First-principles data

At the PBE+D3(BJ) level, rhombohedral tungsten molybdenum sulfide WMoS₄ (R3m) shows a volume of the unit cell (hexagonal axes) of 310.9 Å³, a number of formula units Z of 3 and a volume per atom of 17.27 Å³. According to PBEsol, CuTa3Nb2Ru6 (P4mm) has a conventional cell volume (12 atoms) of 180.7 Å³.